Calculated properties

crystal; space group; functional; remark; result
MgZnO2; P3m1; MACE-MPA-0 (machine-learned potential); -; cell volume V (16 atoms) 196.3 Å³
hexagonal intermetallic Ru2Ni; No. 189; MACE-MPA-0 (machine-learned potential); -; "unit cell volume (Z = 2) 77.96 Å³; volume per atom 12.99 Å³"
trigonal cadmium mercury zinc selenide (CdHgZnSe3); No. 156; PBEsol; -; unit cell volume (Z = 1) 158.9 Å³
tetragonal intermetallic YAu2; No. 139; r2SCAN; -; "unit-cell volume 125.2 Å³; number of formula units Z 2"
Sc4FeRu3; Im-3m; HSE06; doubtful; "cell volume V 268.2 Å³; number of formula units Z 2; volume per atom 16.77 Å³"
rhombohedral intermetallic Lu2TiAl3; No. 166; r2SCAN; -; "conventional cell volume (hexagonal axes) 357.5 Å³; number of formula units Z 3"
monoclinic Al3InPAs3; No. 8; r2SCAN; -; unit-cell volume (16 atoms) 301.5 Å³
Zr4Ir2Co; R-3m; r2SCAN; -; "unit cell volume (hexagonal axes) 406.9 Å³; number of formula units Z 3"
tetragonal lanthanum manganese silicide (LaMnSi); No. 129; rVV10; -; unit cell volume (6 atoms) 125.3 Å³
Hf2SnSiO8; I-4m2; PBEsol; -; conventional cell volume (24 atoms) 287.0 Å³
cubic strontium titanium aluminum oxide (Sr2TiAlO6); No. 225; r2SCAN; -; "volume of the unit cell 457.0 Å³; number of formula units Z 4; volume per atom 11.43 Å³"
orthorhombic intermetallic NbRhAl2; No. 65; PET-OMat-S (machine-learned potential); -; unit cell volume (8 atoms) 121.8 Å³